Simulation summary

compound	symmetry	system	functional	remark	result
LaSbF₈	P2₁/m, no. 11	-	r²SCAN	without LO-TO splitting	maximum zone-center phonon frequency (no LO-TO splitting) 693 cm⁻¹
AgCa₂Ge₂	P4/mbm, no. 127	-	r²SCAN	-	R at λ = 450 nm 40 %; R at λ = 550 nm 43 %; R at λ = 633 nm 51 %; R at λ = 650 nm 50 %
Al₃Ba₂Ge	Pmm2, no. 25	-	r²SCAN	-	stiffness coefficient c44 29.2 GPa; stiffness coefficient c55 40.7 GPa; stiffness coefficient c66 29.7 GPa
In3AlP4	P-43m	interstitial Mg	the study of a defect (r2SCAN, against HSE06's band edges)	-	E_form (mid-gap Fermi level, growth conditions favoring the defect) 1.37 eV; interstitial formation energy at mid-gap (elemental reference) 0.50 eV